Computed values

Within AMSET (on r²SCAN's bands), monoclinic Sb2TeSe2 (space group C2/m) is found to have a mobility of electrons in the cell of 234.6 cm²/(V s) and a mobility of holes in the cell of 115.8 cm²/(V s).